{"formula": "orthorhombic MgSn7O8", "sg": "#38", "xc": "DFT (LDA)", "calculated smallest direct gap [eV]": 1.799}
{"formula": "monoclinic Fe2Ni2Ir", "sg": "#12", "xc": "DFT (r2SCAN)", "shear modulus [GPa]": 75.7, "Young's modulus [GPa]": 203, "Poisson ratio": 0.34, "density [g/cm³]": 11.6, "hydrostatic bulk modulus [GPa]": 216, "universal anisotropy index": 2.3}
{"formula": "orthorhombic YCoGe", "sg": "#62", "xc": "r²SCAN+rVV10", "largest atomic moment [μB]": 1.30, "magnetisation [T]": 0.00, "size of the spin polarisation at Fermi level [%]": 0.00, "lead of parallel spins over the best other order [meV per magnetic atom]": -67}
{"formula": "monoclinic CaScO(AsO4)", "sg": "#15", "case": "(110) surface plane, outermost layer O, subsurface CaOAs", "xc": "DFT (r2SCAN)", "calculated gap at face [eV]": 3.68}
{"formula": "Ca4P2O", "sg": "I4/mmm", "xc": "HSE06+D3", "net magnetic moment [μB/atom]": 0.0}
{"formula": "YBiO4", "sg": "P21/c", "case": "holes", "xc": "r²SCAN+SOC", "remark": "The undoped crystal's own electrons and holes change the coefficient by 10 μV/K or more up to 10¹⁸ per cm³ at 900 K, and the second set's often at heavier doping and lower temperature too. Those values hang on the gap, and on giving electrons and holes the same relaxation time. r2SCAN usually makes a gap too narrow. HSE06 gives these bands a gap of 2.29 eV; The holes are so heavy that they may hop rather than move in bands, which the calculation assumes", "Seebeck coefficient at 300 K (doping 1e+18 per cm³) [μV/K]": 728, "Seebeck coefficient at 300 K (doping 1e+19 per cm³) [μV/K]": 530, "Seebeck coefficient at 300 K (doping 1e+20 per cm³) [μV/K]": 332, "Seebeck coefficient at 300 K (doping 1e+21 per cm³) [μV/K]": 140}
{"formula": "trigonal CoGa2Se4", "sg": "#164", "xc": "r²SCAN+rVV10", "exfoliation energy [meV/Å²]": 16.92}
{"formula": "rhombohedral HgInAsSe", "sg": "#160", "case": "F_{Se}", "xc": "hybrid DFT (HSE06)", "transition level above valence band (+1/0) [eV]": 0.20, "transition level below conduction band (+1/0) [eV]": 0.00}
{"formula": "monoclinic BaTi3Ga5", "sg": "#11", "xc": "DFT (r2SCAN)", "volume [Å³/atom]": 20}
{"formula": "trigonal RbZnSbBr6", "sg": "#149", "xc": "r²SCAN shifted to the HSE06 gap+SOC", "refractive index at 589 nm (across c)": 2.17, "refractive index at 589 nm (along c)": 2.08}
{"formula": "Cs3Sc2US6", "sg": "C2/m", "xc": "r²SCAN+rVV10", "mean Bader charge (Cs) [e]": 0.77, "mean Bader charge (Sc) [e]": 1.88, "mean Bader charge (U) [e]": 1.98, "mean Bader charge (S) [e]": -1.34}
{"formula": "FeIr4", "sg": "I4/m", "case": "(110) surface, ending in Ir over Ir and Ir", "xc": "DFT (r2SCAN)", "work function [eV]": 4.9}
{"formula": "triclinic K2Np3O8(SeO3)2", "sg": "#2", "xc": "r²SCAN+U", "other spins edge below the valence band top [eV]": 0.00, "other spins edge above the conduction band bottom [eV]": 0.18}
{"formula": "CuFeS4", "sg": "P2/m", "xc": "DFT (r2SCAN)", "permittivity at 633 nm (ε1)": 8.0, "permittivity at 633 nm (ε2)": 9.4}
{"formula": "cubic Zr2Ru6C", "sg": "#225", "xc": "DFT (r2SCAN)", "wavelength (dip in reflectance) [nm]": 500, "reflectance (dip in reflectance) [%]": 44}
{"formula": "HgZn3S4", "sg": "Pmn21", "case": "(010) surface", "xc": "band alignment in G0W0 (on r²SCAN's bands)", "surface ionisation energy by G0W0 at the most stable face [eV]": 7.08, "surface electron affinity by G0W0 [eV]": 4.38}
{"formula": "trigonal NaTlPuBr6", "sg": "#163", "xc": "r²SCAN+U", "formation energy [eV/atom]": -1.5}
{"formula": "tetragonal Zr2RuPtSb2", "sg": "#122", "xc": "DFT (r2SCAN)", "static dielectric constant": 24}
{"formula": "CuAu2InSb2", "sg": "P-4m2", "xc": "hybrid DFT (HSE06)", "density of states within about 0.2 eV of the Fermi level [states/eV per atom]": 0.244}
{"formula": "Ca2LaSbO6", "sg": "P21/c", "case": "(010) surface, ending in O over O and O", "xc": "DFT (r2SCAN)", "filled surface states above valence top [eV]": 0.29, "empty surface states below conduction bottom [eV]": 0.85, "tensile surface stress averaged over directions [N/m]": 0.5}
{"formula": "orthorhombic Ca5Sn2Te2", "sg": "#64", "xc": "r²SCAN+rVV10", "bulk modulus [GPa]": 42}
{"formula": "monoclinic Ti2CuAl3", "sg": "#6", "xc": "hybrid DFT (HSE06)", "volume [Å³/atom]": 15}
{"formula": "ZnCdSe (Zn content 31.25%)–Zn0.375Cd0.5Mg0.125Se heterointerface, coherently strained to (001)-oriented Zn0.375Cd0.625Se", "xc": "HSE06+SOC", "electron barrier from the first layer into the second [eV]": 0.181, "hole barrier from the first layer into the second [eV]": 0.115, "calculated first layer's gap [eV]": 1.57, "calculated second layer's gap [eV]": 1.87}
{"formula": "Pd2S", "sg": "P42/nnm", "xc": "DFT (r2SCAN)", "shear modulus [GPa]": 21, "Young's modulus [GPa]": 61}